Computed values

At the DFT (r2SCAN) level, Co3Ni2Ta2 in C2/m shows an energy of formation of -0.1 eV per atom.
At the DFT (PBEsol) level, Ta5W in C2/m shows an energy of formation of 0.0 eV per atom.
At the hybrid DFT (HSE06) level, As2BiIn4N in I-4 shows an energy of formation of 0.0 eV per atom.
According to r2SCAN+rVV10, CrSb2Te6Tl3 in C2/m has an energy of formation of -0.3 eV per atom.